First-principles data

ZnIn2TeSe3 (P1), Sn_In center, Wyckoff site 1a, (x, y, z) = (0.26, 0.77, 0.51), atomic chemical potentials minimizing the defect formation energy by r2SCAN+rVV10 with HSE06 band edges -> formation energy with Fermi level at valence band top (charge +1) -0.29 eV, formation energy with Fermi level at valence band top (charge -1) 2.26 eV
MgHf5Ir6 (Immm), 193Ir Mössbauer effect by r2SCAN -> mean isomer shift against Ir metal 0.98 mm/s
stannite CuZn2InS4 (I-42m), +0.8% uniaxial strain along [110] by r2SCANh -> theoretical band gap 1.89 eV
Co3Zn (P4/mmm) by r2SCAN+SOC -> theoretical band gap 0.00 eV
Ba3Ta4O12 (Im-3m) by r2SCAN -> formation energy -3.21 eV/atom
Rh2FeSi (I4/mmm) by r2SCAN -> shear modulus 77.5 GPa, Young's modulus 210 GPa, Poisson ratio 0.35, density 9.32 g/cm³, hydrostatic bulk modulus 239 GPa, universal anisotropy index 2.0
Na3YNp2S6 (C2/m) by r2SCAN -> sizes of spin moments (with spin-orbit coupling, Np) 3.50 μB, net spin moment (with spin-orbit coupling) 7.74 μB per formula unit
FrSr2Nb3O10 (P4/mmm) by r2SCAN shifted to the HSE06 gap -> refractive index at long wavelengths 2.05, electronic permittivity 4.20, refractive index at 589 nm 2.10, birefringence at long wavelengths 0.044, birefringence at 589 nm 0.038, Abbe number 26
MgCo8 (I4/mmm) by r2SCAN -> colour CIELAB (L*) 84, colour CIELAB (a*) -2, colour CIELAB (b*) 5, colour CIELAB (C*) 5
Fe4(PO4)3(OH)3 (C2/c) by r2SCAN+U -> mean Bader charge (Fe) 2.03 e, mean Bader charge (H) 0.62 e, mean Bader charge (P) 3.91 e, mean Bader charge (O) -1.45 e
2H-MoS2, Vac_Mo⁰ center, at the Mo-rich extreme by r2SCAN+rVV10 -> unrelaxed formation energy 7.58 eV, change of net moment 0.0 μB
Bi3AlS6 (R3m) by rVV10 -> electron effective mass 0.21 m_e